compound	space group	functional	remark	net magnetic moment [μB per formula unit]
LuCu3Fe4O12	Im-3, #204	r2SCAN+U	-	0.00
Au3TaTe4	P-43m, #215	r2SCAN	-	0.00
9R-BaMnO3	R-3m, #166	r2SCAN+U	-	0.00
MgCuSi	P6_3/mmc, #194	r2SCAN	-	0.00
CoZn15Sn16Sb16As16	P1, #1	r2SCAN+rVV10	-	0.00
V2P2O7	C2/c, #15	r2SCAN	-	0.00
ZrTiGe	I4/mmm, #139	r2SCAN	-	0.00
NbCrAs2	P-3m1	r2SCAN	-	3.4
HfTa2V2C4As	P6_3/mmc, #194	r2SCAN	-	0.00
Y3Ga8C6	P6/mmm	rev-vdW-DF2	-	0.00
AsSeS	P2_1/c, #14	r2SCAN+D4	-	0.00
FeRhAu	P4/nmm, #129	LDA	another spin order may be lower	2.75
LiBiTe2	P3m1, #156	r2SCAN+rVV10	-	0.00
Sc4Ru3Ga	R-3m, #166	r2SCAN	-	0.00
TlCoCl3	R-3c, #167	r2SCAN+U	-	0.00
alpha-MnS	-	optB86b-vdW	in its own antiferromagnetic order	0.00
FeNiTlTeS	C222_1, #20	PBEsol	not the ground state	2.05
Th3Si4	P-4m2, #115	r2SCAN	-	0.00
NdPd2Sn2	I4/mmm, #139	mBEEF	another spin order may be lower	3.58
LiGaSi7P2	P3m1, #156	HSE06	-	0.00
Hg2HfF6	C2/m	HSE06	-	0.00
La2PdH2O2	Cmce, #64	r2SCAN	-	0.00
L12 LuPt3	Pm-3m	r2SCAN	-	0.00
BaRh2Ga2	I4/mmm, #139	r2SCAN+rVV10	-	0.00
AlWO5	Pc, #7	r2SCAN+rVV10	-	0.00
BaMgPbAs2	R-3m, #166	rev-vdW-DF2	-	0.00
CuTe8S7O32	P1, #1	r2SCAN	the magnetic order is undecided	1.00
Cs2CeThSe4	P2/m, #10	r2SCAN+rVV10	-	0.00
CoPdZrO6	P2/c, #13	r2SCAN+U	-	0.00
Ca3Si4P6	P2_1/m, #11	r2SCAN	-	0.00
Na2Ni2TiO5	Cm, #8	r2SCAN+U	-	0.00
CaSiAs2	I-42d	HSE06+D3	-	0.00